Computed values

With r2SCAN+U, we obtain for K3Ca2UO6 in C2/m (at 300 kelvin) a median free path (heat carriers) of 29 nm, a median speed (heat carriers) of 2.9 km/s and a median lifetime (heat carriers) of 9.2 ps.
With DFT-r2SCAN, we obtain for Eu2TiO5 in Pnma (at 600 K) a median free path (heat carriers) of 28 nm, a median speed (heat carriers) of 2.9 km/s and a median lifetime (heat carriers) of 8.1 ps.
Calculations on Zn4SeS3 in R3m (at 300 K) with DFT-r2SCAN yield a median free path (heat carriers) of 250 nm, a median speed (heat carriers) of 2.6 km/s and a median lifetime (heat carriers) of 89 ps.
Calculations on Ag2MgSiS4 in I-42m (at 300 kelvin) with DFT-r2SCAN yield a median free path (heat carriers) of 4.1 nm, a median speed (heat carriers) of 1.9 km/s and a median lifetime (heat carriers) of 2.7 ps.
With DFT-r2SCAN, we obtain for Y3GaO6 in Cmc21 (at 600 kelvin) a median free path (heat carriers) of 20 nm, a median speed (heat carriers) of 3.3 km/s and a median lifetime (heat carriers) of 4.9 ps.
With r2SCAN+U, we obtain for Ba2CaCr2O6 in I4/mmm (at 600 kelvin) a median free path (heat carriers) of 11 nm, a median speed (heat carriers) of 2.8 km/s and a median lifetime (heat carriers) of 4.0 ps.
Calculations on NiAlCr4S8 in F-43m (at 300 kelvin) with DFT-r2SCAN yield a median free path (heat carriers) of 120 nm, a median speed (heat carriers) of 3.3 km/s and a median lifetime (heat carriers) of 28 ps.
With DFT-r2SCAN, we obtain for Gd2GeO5 in C2/c (at 600 kelvin) a median free path (heat carriers) of 9.3 nm, a median speed (heat carriers) of 2.3 km/s and a median lifetime (heat carriers) of 3.7 ps.
Calculations on CoPdO2 delafossite (at 600 kelvin) with r2SCAN+U yield a median free path (heat carriers) of 59 nm, a median speed (heat carriers) of 3.8 km/s and a median lifetime (heat carriers) of 13 ps.
With DFT-r2SCAN, we obtain for Zr2Ni2GaBi in I-42d (at 300 kelvin) a median free path (heat carriers) of 57 nm, a median speed (heat carriers) of 2.7 km/s and a median lifetime (heat carriers) of 19 ps.
With r2SCAN+rVV10, we obtain for CdGa4Sb4S in R3m (at 300 kelvin) a median free path (heat carriers) of 150 nm, a median speed (heat carriers) of 2.1 km/s and a median lifetime (heat carriers) of 71 ps.
Calculations on BaSrSn in Pnma (at 300 kelvin) with DFT-r2SCAN yield a median free path (heat carriers) of 15 nm, a median speed (heat carriers) of 1.5 km/s and a median lifetime (heat carriers) of 9.8 ps.
Calculations on ordered Sr0.5Ca1.5Si in Pmc21 (at 300 kelvin) with DFT-r2SCAN yield a median free path (heat carriers) of 18 nm, a median speed (heat carriers) of 2.6 km/s and a median lifetime (heat carriers) of 6.6 ps.
With r2SCAN+rVV10, we obtain for ZnInGeAs3 in Cm (at 600 K) a median free path (heat carriers) of 83 nm, a median speed (heat carriers) of 2.4 km/s and a median lifetime (heat carriers) of 32 ps.
With DFT-r2SCAN, we obtain for Sr3SmRhO6 in R-3c (at 300 K) a median free path (heat carriers) of 28 nm, a median speed (heat carriers) of 2.9 km/s and a median lifetime (heat carriers) of 7.8 ps.
With DFT-r2SCAN, we obtain for Ho2O2(CN2) in P-3m1 (at 600 K) a median free path (heat carriers) of 12 nm, a median speed (heat carriers) of 2.6 km/s and a median lifetime (heat carriers) of 4.2 ps.
With r2SCAN+rVV10, we obtain for WMoTe2Se2 in P3m1 (at 600 K) a median free path (heat carriers) of 58 nm, a median speed (heat carriers) of 2.3 km/s and a median lifetime (heat carriers) of 19 ps.
Calculations on Ba4Ir3NbO12 in R-3m (at 600 K) with DFT-r2SCAN yield a median free path (heat carriers) of 9.4 nm, a median speed (heat carriers) of 2.3 km/s and a median lifetime (heat carriers) of 4.2 ps.
Calculations on Ba3Cu2RuO9 in P-3m1 (at 300 kelvin) with DFT-r2SCAN yield a median free path (heat carriers) of 6.4 nm, a median speed (heat carriers) of 2.7 km/s and a median lifetime (heat carriers) of 2.7 ps.
Calculations on orthorhombic MnCoSi in Pnma (at 300 K) with DFT-r2SCAN yield a median free path (heat carriers) of 36 nm, a median speed (heat carriers) of 3.2 km/s and a median lifetime (heat carriers) of 12 ps.
Calculations on MnV3S8 in P63mc (at 300 kelvin) with DFT-r2SCAN yield a median free path (heat carriers) of 57 nm, a median speed (heat carriers) of 3.0 km/s and a median lifetime (heat carriers) of 15 ps.
Calculations on V4Fe2Si5 in Ibam (at 600 kelvin) with DFT-r2SCAN yield a median free path (heat carriers) of 20 nm, a median speed (heat carriers) of 4.2 km/s and a median lifetime (heat carriers) of 4.7 ps.
Calculations on cubic perovskite RbMgF3 (at 600 kelvin) with DFT-r2SCAN yield a median free path (heat carriers) of 3.2 nm, a median speed (heat carriers) of 2.8 km/s and a median lifetime (heat carriers) of 1.5 ps.
With r2SCAN+rVV10, we obtain for Pt2SnSe6 in C2/m (at 600 K) a median free path (heat carriers) of 42 nm, a median speed (heat carriers) of 2.3 km/s and a median lifetime (heat carriers) of 16 ps.
Calculations on Ni3Mo2O8(TeO3) in C2/m (at 600 kelvin) with r2SCAN+U yield a median free path (heat carriers) of 19 nm, a median speed (heat carriers) of 2.8 km/s and a median lifetime (heat carriers) of 5.9 ps.
Calculations on FeSeS in Pmn21 (at 600 kelvin) with DFT-r2SCAN yield a median free path (heat carriers) of 27 nm, a median speed (heat carriers) of 3.5 km/s and a median lifetime (heat carriers) of 7.3 ps.
With DFT-r2SCAN, we obtain for Y3ScO6 in Ia-3 (at 300 kelvin) a median free path (heat carriers) of 70 nm, a median speed (heat carriers) of 3.5 km/s and a median lifetime (heat carriers) of 19 ps.
Calculations on Sc3SbTe3 in I4132 (at 300 kelvin) with r2SCAN+rVV10 yield a median free path (heat carriers) of 43 nm, a median speed (heat carriers) of 1.9 km/s and a median lifetime (heat carriers) of 23 ps.
With DFT-r2SCAN, we obtain for Mn3CrS6 in R-3 (at 600 K) a median free path (heat carriers) of 7.2 nm, a median speed (heat carriers) of 2.8 km/s and a median lifetime (heat carriers) of 2.4 ps.
With r2SCAN+U, we obtain for ZnMnTi2O6 in R3 (at 600 K) a median free path (heat carriers) of 15 nm, a median speed (heat carriers) of 3.8 km/s and a median lifetime (heat carriers) of 3.2 ps.
Calculations on RhSbO4 in P21/c (at 300 K) with DFT-r2SCAN yield a median free path (heat carriers) of 51 nm, a median speed (heat carriers) of 3.8 km/s and a median lifetime (heat carriers) of 14 ps.
Calculations on LiGeTaO5 in P21/c (at 600 kelvin) with DFT-r2SCAN yield a median free path (heat carriers) of 13 nm, a median speed (heat carriers) of 2.8 km/s and a median lifetime (heat carriers) of 3.9 ps.